Computed values

At the r2SCAN+rVV10 level, the (110) surface plane of K3BAs2 [C2/c, monoclinic] (outermost layer KAs, subsurface K) shows an E_SS − E_V (filled surface states) of 0.12 eV and an azimuthally averaged tensile surface stress of 0.1 N/m.

At the r²SCAN level, the (010) surface plane of rubidium dihydrogen phosphite [P2_1/c, monoclinic] (outermost layer a half layer of H, subsurface O (out of H2O), RbO, P, O, 2 H (out of H2O), O, a half layer of H and RbO) shows an E_SS − E_V (filled surface states) of 0.46 eV and an azimuthally averaged tensile surface stress of 0.1 N/m.

According to r2SCAN+rVV10, the (001) surface plane of Mg2Cd2TeSe3 [C2, monoclinic] (outermost layer a half layer of Te, subsurface Cd) has an E_SS − E_V (filled surface states) of 1.35 eV and an azimuthally averaged tensile surface stress of 0.3 N/m.

At the r²SCAN level, the (001) surface plane of T-yttrium orthotantalate [I4_1/a, tetragonal] (outermost layer 2 O, subsurface YTa) shows an E_SS − E_V (filled surface states) of 0.29 eV and an azimuthally averaged tensile surface stress of 1.9 N/m.

According to r2SCAN+U, the (111) surface of Mg2NiO3 [C2/m] (ending in MgNiO2 over Mg2O2) has an E_SS − E_V (filled surface states) of 0.15 eV, an unoccupied surface-state position below the conduction band edge of 0.98 eV and an azimuthally averaged tensile surface stress of 1.7 N/m.

According to r²SCAN, the (10-10) surface of Y2O2(CN2) [P-3m1] (ending in half a plane of CN2 over YO) has an E_SS − E_V (filled surface states) of 0.50 eV, an unoccupied surface-state position below the conduction band edge of 0.63 eV and an azimuthally averaged tensile surface stress of -0.2 N/m.

At the r²SCAN level, the (001) surface plane of alpha-calcium zinc phosphate (outermost layer O, subsurface Zn) shows an E_SS − E_V (filled surface states) of 0.54 eV and an azimuthally averaged tensile surface stress of -0.3 N/m.

According to r2SCAN+U, the (011) surface plane of ScMoO4 [Pbcn, orthorhombic] (outermost layer O, subsurface O and 2 O) has an E_SS − E_V (filled surface states) of 0.45 eV and an azimuthally averaged tensile surface stress of -0.6 N/m.

At the r²SCAN level, the (201) surface plane of c-indium sesquioxide (outermost layer a half layer of O, subsurface O (out of InO2), In, InO (out of InO2), a half layer of O and O) shows an E_SS − E_V (filled surface states) of 0.44 eV and an azimuthally averaged tensile surface stress of -0.1 N/m.

According to r²SCAN, the (100) surface plane of AgBiF4 [P4/mmm, tetragonal] (outermost layer a half layer of AgF2, subsurface BiF2) has an E_SS − E_V (filled surface states) of 0.27 eV and an azimuthally averaged tensile surface stress of 0.5 N/m.

At the r2SCAN+U level, the (110) surface plane of LaMoO4 [Cmcm, orthorhombic] (outermost layer 2 O, subsurface Mo) shows an E_SS − E_V (filled surface states) of 0.46 eV and an azimuthally averaged tensile surface stress of 1.3 N/m.